DFT results

When MgCdZn2Se2S2 (Cm) is calculated with PET-OMat-S+D3(BJ) (machine-learned potential), the cell volume V is 370.5 Å³ and the number of atoms in the cell is 16.
When Sr3TaO5 (P4/mmm) is calculated with r²SCAN, the cell volume V (Z = 1) is 147.7 Å³.
When tetragonal LaAu2Cd2 (I4/mmm, #139) is calculated with HSE06, the cell volume V is 236.8 Å³, the number of atoms in the cell is 10 and the volume per atom is 23.68 Å³.
We ran PET-MAD-S 1.6 (machine-learned potential) on spinel Sc2MgSe4 (Fd-3m) and found that its cell volume V (56 atoms) is 1396 Å³.
When orthorhombic CdInF3 (Pnma, #62) is calculated with HSE06, the cell volume V is 351.8 Å³ and the number of formula units Z is 4.
When 4H-Si (P63/mmc, #194) is calculated with CHGNet 0.3.0 (machine-learned potential), the cell volume V is 162.7 Å³ and the number of atoms in the cell is 8.
We ran r²SCAN on Cu3VTe2S2 (Cmm2) and found that its cell volume V (16 atoms) is 359.5 Å³.
When tetragonal YCu4Zn8 (I4/mmm, #139) is calculated with r²SCAN, the cell volume V (26 atoms) is 369.5 Å³.